First-principles data

According to TM, TaNbB3 [No. 38] (+0.5% strain applied along the [010] axis) has a density of electronic states g(E) within roughly 0.2 eV on either side of the Fermi level of 0.265 states/eV per atom.
According to WC, Ni3Si [No. 225] has a density of electronic states g(E) within roughly 0.2 eV on either side of the Fermi level of 0.665 states/eV per atom and a mean carrier speed at the Fermi energy of 4.530 10⁵ m/s.
According to WC, Pt3CuAl2 [No. 156] ((0001) plane strained biaxially by +1.2%) has a density of electronic states g(E) within roughly 0.2 eV on either side of the Fermi level of 0.493 states/eV per atom, a strain-induced change in total energy of 3.326 meV per atom and a mean in-plane normal stress in the tension-positive convention of 3.011 GPa.
At the v2-sregTM level, a (0001) surface slab of Ti2W3 (~9 Å thick ({111} of the parent cubic lattice), outermost Ti replaced by Ge) shows a density of electronic states g(E) within roughly 0.2 eV on either side of the Fermi level of 0.873 states/eV per atom.